[DFT (r2SCAN)] AgSeF6 (Fm-3m): stiffness coefficient c11 = 108 GPa, stiffness coefficient c12 = 22.0 GPa, stiffness coefficient c44 = 4.1 GPa